Computed values

## Ba3NiTa2O9 (P-3m1)
r2SCAN+D3 results
volume of the unit cell (15 atoms): 201.4 Å³
volume per atom: 13.43 Å³

## hexagonal Sm3MgAlS7 (P6_3, #173)
HSE06 results
volume of the unit cell (24 atoms): 518.4 Å³

## orthorhombic CuGeAsSe (Pca2_1, #29)
r2SCAN+rVV10 results
volume of the unit cell (16 atoms): 343.2 Å³
volume per atom: 21.45 Å³

## tetragonal YSc4In5 (P4/mmm, #123)
r²SCAN results
volume of the unit cell: 230.6 Å³
number of atoms in the cell: 10

## M'-yttrium tantalate
optB86b-vdW results
volume of the unit cell: 147.4 Å³
number of atoms in the cell: 12

## CdHgSb4S8 (C2/m)
PET-OMat-S+D3(BJ) (machine-learned potential) results
volume of the unit cell: 664.8 Å³
number of atoms in the cell: 28

## triclinic Cd2Zn2Hg2S3Se3 (P1, #1)
r²SCAN results
volume of the unit cell: 302.5 Å³
number of formula units Z: 1

## tetragonal CsNa2SbO4 (I-42m, #121)
SevenNet-0+D3(BJ) (machine-learned potential) results
volume of the unit cell (16 atoms): 292.8 Å³

## orthorhombic Hf3Ga2 (Cmmm, #65)
r²SCAN results
volume of the unit cell: 193.3 Å³
number of atoms in the cell: 10

## Ca2Zn2SiGe (C2/m)
r²SCAN results
volume of the unit cell: 511.8 Å³
number of formula units Z: 4
volume per atom: 21.32 Å³

## La2CdO2 (I4/mmm)
PET-OMat-S (machine-learned potential) results
volume of the unit cell (Z = 2): 230.7 Å³
volume per atom: 23.07 Å³

## monoclinic Ba4Pd2Zn (Cm, #8)
r²SCAN results
volume of the unit cell (28 atoms): 1051 Å³

## TiWNS (P-6m2)
PBEsol results
volume of the unit cell: 97.77 Å³
number of formula units Z: 2

## trigonal Ti3NbC2P2 (P3m1, #156)
r²SCAN results
volume of the unit cell: 102.7 Å³
number of atoms in the cell: 8
volume per atom: 12.84 Å³

## Zn2InAl3O8 (Cm)
PBE results
volume of the unit cell: 302.5 Å³
number of formula units Z: 2

## monoclinic YSc4BN6 (P2/m, #10)
r²SCAN results
volume of the unit cell (Z = 1): 136.7 Å³